Ba$_3$Sr$_3$As$_2$P$_4$ (space group #189), (11-20) surface, terminated by half a plane of Sr over 2 Sr; r2SCAN+rVV10; work function 2.06 eV
NiTi (space group #11), (001) surface, 18.6 Å film; r2SCAN+rVV10; work function 4.10 eV